First-principles data

At the r²SCAN level, ZnCa2Si3 (space group Fmmm) shows an elastic constant C11 of 173 GPa, an elastic constant C12 of 21.0 GPa, an elastic constant C13 of 59.3 GPa, an elastic constant C22 of 95.8 GPa, an elastic constant C23 of 22.5 GPa and an elastic constant C33 of 175 GPa.
According to r²SCAN+rVV10, WO2F2 (space group Cmcm) has an elastic constant C11 of 203 GPa, an elastic constant C12 of 89.0 GPa, an elastic constant C13 of 8.6 GPa, an elastic constant C22 of 196 GPa, an elastic constant C23 of 10.9 GPa and an elastic constant C33 of 42.7 GPa.
According to r²SCAN, AlLa4 (space group I4/m) has an elastic constant C16 of -2.7 GPa.
According to r²SCAN+rVV10, TiZr2Te4 (space group C2/m) has an elastic constant C44 of 48.5 GPa, an elastic constant C55 of 36.1 GPa, an elastic constant C66 of 43.3 GPa, an elastic constant C15 of -21.0 GPa, an elastic constant C25 of 13.3 GPa and an elastic constant C35 of 16.4 GPa.
According to r²SCAN, InAs3 (space group R-3m) has an elastic constant C11 of 106 GPa, an elastic constant C12 of 43.3 GPa, an elastic constant C13 of 25.8 GPa, an elastic constant C33 of 61.3 GPa, an elastic constant C44 of 12.3 GPa and an elastic constant C14 of -0.2 GPa.
According to r²SCAN+rVV10, C6H2KN3O7 (space group P2_1/m) has an elastic constant C11 of 26.5 GPa, an elastic constant C12 of 18.3 GPa, an elastic constant C13 of 23.4 GPa, an elastic constant C22 of 66.9 GPa, an elastic constant C23 of 10.6 GPa and an elastic constant C33 of 32.6 GPa.
According to r²SCAN, Ba2Rh3PdSn4 (space group P-4m2) has an elastic constant C11 of 123 GPa, an elastic constant C12 of 64.5 GPa, an elastic constant C13 of 73.4 GPa and an elastic constant C33 of 111 GPa.
At the r²SCAN level, Cu2NiMg3 (space group Cmmm) shows an elastic constant C11 of 160 GPa, an elastic constant C12 of 17.6 GPa, an elastic constant C13 of 73.4 GPa, an elastic constant C22 of 157 GPa, an elastic constant C23 of 74.3 GPa and an elastic constant C33 of 101 GPa.
According to r²SCAN, ScAg2AsSe4 (space group Imma) has an elastic constant C44 of 24.1 GPa, an elastic constant C55 of 23.8 GPa and an elastic constant C66 of 30.7 GPa.
At the r²SCAN+rVV10 level, AgSr2P (space group R-3m) shows an elastic constant C11 of 61.5 GPa, an elastic constant C12 of 18.0 GPa, an elastic constant C13 of 20.6 GPa, an elastic constant C33 of 34.8 GPa, an elastic constant C44 of 20.5 GPa and an elastic constant C14 of 7.8 GPa.
At the r²SCAN level, Ba7ZrB6O18 (space group R-3) shows an elastic constant C11 of 87.5 GPa, an elastic constant C12 of 28.7 GPa, an elastic constant C13 of 45.1 GPa, an elastic constant C33 of 125 GPa, an elastic constant C44 of 31.5 GPa and an elastic constant C14 of -3.1 GPa.
According to r²SCAN, CaSiF6·2H2O (space group P2_1/c) has an elastic constant C46 of 2.4 GPa.
According to r²SCAN, PtLa (space group Pnma) has an elastic constant C44 of 33.5 GPa, an elastic constant C55 of 20.8 GPa and an elastic constant C66 of 27.0 GPa.
According to r²SCAN+rVV10, PtN2Se2 (space group C2/m) has an elastic constant C11 of 92.4 GPa, an elastic constant C12 of 28.1 GPa, an elastic constant C13 of 5.6 GPa, an elastic constant C22 of 90.8 GPa, an elastic constant C23 of 6.1 GPa and an elastic constant C33 of 14.1 GPa.
According to r²SCAN, rubidium thiobarbiturate (space group C2/m) has an elastic constant C46 of -4.8 GPa.
According to r²SCAN, CoTiY (space group P4/nmm) has an elastic constant C11 of 121 GPa, an elastic constant C12 of 107 GPa, an elastic constant C13 of 70.6 GPa, an elastic constant C33 of 110 GPa, an elastic constant C44 of 22.2 GPa and an elastic constant C66 of 29.4 GPa.
According to r²SCAN+rVV10, C10H24CdCl2N4S2 (space group P-1) has an elastic constant C11 of 34.1 GPa, an elastic constant C12 of 13.4 GPa, an elastic constant C13 of 13.3 GPa, an elastic constant C22 of 23.6 GPa, an elastic constant C23 of 11.9 GPa and an elastic constant C33 of 16.3 GPa.
At the r²SCAN level, AlPt2Zr2Sb (space group I-42d) shows an elastic constant C11 of 223 GPa, an elastic constant C12 of 107 GPa, an elastic constant C13 of 105 GPa, an elastic constant C33 of 220 GPa, an elastic constant C44 of 74.3 GPa and an elastic constant C66 of 73.8 GPa.
At the r²SCAN level, Bi2P4O13 (space group C2/c) shows an elastic constant C44 of 32.5 GPa, an elastic constant C55 of 33.1 GPa, an elastic constant C66 of 27.1 GPa, an elastic constant C15 of 3.4 GPa, an elastic constant C25 of -14.3 GPa and an elastic constant C35 of -23.1 GPa.
According to r²SCAN+rVV10, C18H46Cl2N2O2Si2 (space group P-1) has an elastic constant C45 of -0.6 GPa, an elastic constant C46 of -1.2 GPa and an elastic constant C56 of -1.2 GPa.
At the r²SCAN level, TiYC2 (space group P6_3/mmc) shows an elastic constant C11 of 338 GPa, an elastic constant C12 of 109 GPa, an elastic constant C13 of 88.0 GPa, an elastic constant C33 of 351 GPa and an elastic constant C44 of 135 GPa.
According to r²SCAN+rVV10, TaAg3S4 (space group P-43m) has an elastic constant C11 of 56.5 GPa, an elastic constant C12 of 10.6 GPa and an elastic constant C44 of 6.0 GPa.
According to r²SCAN, Yb(CH3ON)2(HCO2)3 (space group C2) has an elastic constant C44 of 14.4 GPa, an elastic constant C55 of 12.1 GPa, an elastic constant C66 of 24.2 GPa, an elastic constant C15 of 0.6 GPa, an elastic constant C25 of -0.4 GPa and an elastic constant C35 of -1.0 GPa.
According to r²SCAN, CrB-type strontium monogermanide has an elastic constant C44 of 27.5 GPa, an elastic constant C55 of 44.8 GPa and an elastic constant C66 of 26.5 GPa.